Calculated properties

- AcFePdH₆ (P6̄m2): r2SCAN states at Fermi level with spin-orbit coupling 0.37 per eV per atom
- BaCu₃InS₄ (Ama2): r2SCAN gap slope with pressure 42.4 meV/GPa, calculated gap slope with log volume -2.48 eV, calculated least direct gap slope with log volume -1.74 eV, hydrostatic bulk modulus 58.6 GPa
- RbPtNp₂S₄ (Cmcm): r2SCAN formation energy -1.67 eV per atom
- Y₂PdPt₃Ge₄ (P4̄m2): r2SCAN bulk modulus 142 GPa
- monoclinic GaAlO3 (C2/m), Al vacancy: HSE06 (remark: further charges may be stable) emission width at 300 K (electron capture at charge -2) 0.76 eV
- ScRhGa₅ (P4/mmm): r2SCAN root mean square Fermi speed 0.82 ×10⁶ m/s, coupling weighted logarithmic mean phonon energy 15 meV, coupling weighted root mean square phonon energy 18 meV, lambda times mean square phonon energy 120 meV², phonon energy below which half of lambda lies 16 meV, highest phonon energy 36 meV
- RbGdSe2 (R-3m): r2SCAN+rVV10 bulk over shear modulus 1.63, longitudinal sound speed 3.69 km/s, transverse sound speed 2.14 km/s, mean sound speed 2.38 km/s, Debye temperature 226 K, minimum lattice thermal conductivity 0.45 W/(m K)
- CrB-type scandium monosilicide: r2SCAN phonon energy below which half of the resistivity at 77 K lies 23 meV
- ZrAu₆Al₂ (P3̄m1): r2SCAN states at Fermi level with spin-orbit coupling 0.42 per eV per atom
- CaZn₂P₂ (P3̄m1), neutral zinc monovacancy (V_Zn): r2SCAN change of the net moment by a vacancy 0.00 μB
- layered lithium niobite, manganese on the lithium site (Mn_Li), 5.56% Mn doping: AM05 calculated widest gap near the Fermi level 1.456 eV, calculated gap between filled and empty levels 0.000 eV
- TaCoZn₂ (Fm3̄m): r2SCAN volume 13.8 Å³ per atom
- Mg3Pd2Ga4 (C2/m): r2SCAN states at the Fermi level 0.31 per eV per atom
- PtCu₂Sn₈ (C2/m): r2SCAN formation energy 0.00 eV per atom
- rutile tin(IV) oxide (P4₂/mnm), tin monovacancy (V_Sn): r2SCAN with HSE06 band edges transition level above valence band (+1/0) 1.34 eV, transition level below conduction band (+1/0) 1.50 eV, transition level above valence band (0/-2) 2.11 eV, transition level below conduction band (0/-2) 0.73 eV, transition level above valence band (-2/-3) 2.15 eV, transition level below conduction band (-2/-3) 0.69 eV
- cerium(III) carbodiimide (Ce₂(CN₂)₃) (C2/m): r2SCAN formation energy -0.85 eV per atom
- Ca6Te2Se3 (C2/m): r2SCAN volume 30.4 Å³ per atom
- AlReO₄ (101) (I4̄m2): r2SCAN surface energy 1.02 J/m²
- SrCaSn₂As₂ (P4mm): r2SCAN+rVV10 wavelength (dip in reflectance) 740 nm, reflectance (dip in reflectance) 36 %
- TiFe6Co (I4/mmm): r2SCAN net magnetic moment 1.87 μB per atom
- SrZn₂F₆ (C2/m): r2SCAN highest polar longitudinal frequency 487 cm-1
- manganese metatitanate (MnTiO₃) (Cmcm): r2SCAN+U hole mass (along c) 0.87 m_e, hole mass (along a) 1.2 m_e
- K₂MnGeF₆ (R3̄): PET-OMat-S (machine-learned potential) (remark: without LO-TO splitting) highest zone-center phonon frequency 439 cm⁻¹
- rhombohedral caesium germanium chloride: r2SCAN and r2SCAN+rVV10 largest Pockels coefficient 27.5 pm/V, largest n3r 212 pm/V, largest n3r over the permittivity along the field 18.9 pm/V